Calculated properties

[r²SCAN with hybrid band edges] Y0.9Ti0.1O1.55 in contact with GaN (remark: a learned potential made the glass; this method failed a lab check: barrier for electrons): conduction band offset (Y0.9Ti0.1O1.55 relative to GaN) = 1.594 eV
[r²SCAN+rVV10 with HSE06 band edges] Ag(111) coating on baddeleyite-structured ZrO2(111): n-SBH = 1.35 eV
[r²SCAN+rVV10 with HSE06 band edges] HfN(100) deposited on PdSe(001) (remark: this method failed a lab check: a barrier's change between two metals on one substrate): n-SBH = 0.08 eV, p-SBH = 0.83 eV
[r²SCAN+rVV10 with HSE06 band edges] ZrSi2(001) deposited on Gd3BiO3(20-1) (remark: this method failed a lab check: a barrier's change between two metals on one substrate; 4f levels left out): n-SBH = 0.882 eV, p-SBH = -0.261 eV